DFT results

TlSn2IrS6 (space group C2/m, no. 12) (start: r²SCAN) was studied in G0W0@r2SCAN, where its minimum direct G0W0 band gap (r2SCAN starting point) equals 2.29 eV and its G₀W₀/r²SCAN gap difference Eg(direct) − Eg(fundamental) equals 0.39 eV.